{"compound": "SrThOS₂", "space_group": "P4/nmm", "method": "r2SCAN+rVV10", "total magnetic moment [μB per formula unit]": 0.00}
{"compound": "Sr₂AgHgCdV₃O₁₂", "space_group": "Ibca", "method": "r2SCAN", "total magnetic moment [μB per formula unit]": 0.00}
{"compound": "K3Fe2Cl9", "space_group": "Cm", "method": "r2SCAN+U", "total spin moment per formula unit [μB]": 0.00}
{"compound": "Tl₃Ta₂₄S₁₆", "space_group": "P2", "method": "r2SCAN", "total magnetic moment per formula unit [μB]": 0.00}
{"compound": "MnGeTe3", "space_group": "R-3", "method": "HSE12", "magnetic moment [μB/formula unit]": 4.0}
{"compound": "CaHfSi₂O₇", "space_group": "C2", "method": "r2SCAN", "total magnetic moment per formula unit [μ_B]": 0.00}
{"compound": "Mg₃NiPd₂", "space_group": "P4/mmm", "method": "r2SCAN", "total spin moment [μB/formula unit]": 0.25}
{"compound": "LaRhIn2", "space_group": "Cmcm", "method": "r2SCAN", "total magnetic moment [μB per formula unit]": 0.00}
{"compound": "Tm₃Os", "space_group": "Pnma", "method": "r2SCAN", "remark": "4f moments left out", "total spin moment per formula unit [μB]": 0.00}
{"compound": "Sr₂EuBiO₆", "space_group": "P2₁/c", "method": "r2SCAN", "total magnetic moment per formula unit [μB]": 6.0}
{"compound": "La₄O₅", "space_group": "I4/m", "method": "PBEsol", "magnetic moment [μB/formula unit]": 0.00}
{"compound": "LaY₂Zr", "space_group": "R3m", "method": "r2SCAN", "total spin moment [μB per formula unit]": 0.03}
{"compound": "HfMnGe", "space_group": "Pnma", "method": "r2SCAN", "total spin moment [μB per formula unit]": 0.00}
{"compound": "Pd₅HgSe", "space_group": "P4/mmm", "method": "PBEsol", "magnetic moment [μB per formula unit]": 0.00}
{"compound": "EuNi₃N₃", "space_group": "P4/nmm", "method": "r2SCAN", "remark": "the magnetic order is undecided", "total magnetic moment [μB per formula unit]": 4.7}
{"compound": "CoNi5", "space_group": "P4/mmm", "method": "MS1", "magnetic moment [μB per formula unit]": 5.46}